Calculated properties

Within r2SCAN+rVV10, the HgCd₃Te₄(100) surface (Amm2, No. 38) (remark: perhaps lowered by a distortion) is found to have an E_surf of 0.34 J/m2. the La(SO₄)Cl(100) surface (P2₁/c, No. 14) (O termination above SO) was studied in r²SCAN, where its E_surf equals 0.41 J/m2. Within r2SCAN+rVV10, SrAgPaS4 (Imma) is found to have an average Bader volume of Ag of 19.5 Å³, an average Bader volume of Sr of 18.1 Å³, an average Bader volume of Pa of 19.2 Å³ and an average Bader volume of S of 28.4 Å³. Cs₂Ni₃VF₁₂ (R3̄m, No. 166) was studied in r2SCAN+U, where its E_f equals -2.71 eV/atom. Sr₂CaONH (Pnma, No. 62) was studied in HSE, where its calculated minimum direct band gap equals 3.19 eV, its calculated energy gap including spin-orbit interaction equals 3.12 eV, its mass per unit volume equals 3.91 g/cm^3 and its decomposition energy (negative if stable) equals 74 meV/atom. CdPbSTe (Pmm2, No. 25) was studied in GGA-PBEsol, where its volume per atom equals 28.9 Å^3/atom. Within r2SCAN+U and HSE06, CrTiO3 (P1) (remark: signs depend on the cell's orientation) is found to have a piezoelectric coefficient e31 of 0.09 C m⁻², a piezoelectric coefficient e32 of -0.13 C m⁻², a piezoelectric coefficient e33 of 0.16 C m⁻², a piezoelectric coefficient e34 of -0.06 C m⁻², a piezoelectric coefficient e35 of -0.22 C m⁻² and a piezoelectric coefficient e36 of -0.09 C m⁻². amorphous Sn15Se85 was studied in r2SCAN+rVV10 (remark: a learned potential made the glass; this method failed its lab check; its conductivities tend to be low), where its κ_AF at 300 K equals 0.128 W/mK and its 300 K thermal diffusivity equals 0.101 mm²/s. Within r2SCAN+rVV10, TiSnSe₄ (P2/m, No. 10) is found to have an interband ε_2 averaged over 800–2500 nm of 9.2. Within r²SCAN, BaPb₁₄Ti₁₆SnO₄₈ (Pmm2, No. 25) is found to have a bulk modulus B of 72 GPa. Within r2SCAN+rVV10, RbAuThS₃ (Cmcm, No. 63) is found to have an E_f of -1.58 eV/atom. Within r²SCAN, Fe₃InSnS₂ (R3̄m, No. 166) is found to have a bare intraband plasma frequency ħω_p of 3.09 eV, a smallest principal Drude plasma energy ħω_p of 1.90 eV, a lowest plasmon energy of 17.74 eV, an absorptance averaged over the solar spectrum in the opaque limit of 51 %, a visible light transmittance of a 10 nm film of 38 % and a hyperbolic window width of 0.00 eV. Within r²SCAN, TiNbCoSi₂ (C2/m, No. 12) is found to have a volume per atom of 13.8 Å^3/atom. the Ba₂Sr(BO₃)₂(001) surface (C2/m, No. 12) was studied in r²SCAN, where its surface ionization potential equals 4.28 eV. Cu2GaAlS4 (I-4) was studied in PET-OMAD-S+D3(BJ) (machine-learned potential), where its E_f equals -0.78 eV/atom. CeCu₂Zn₃ (P6/mmm, No. 191) was studied in r²SCAN, where its lightness (L*) equals 83, its a* coordinate in CIELAB color space equals -2, its b* coordinate in CIELAB colour space equals 17 and its C* (CIELAB color) equals 17.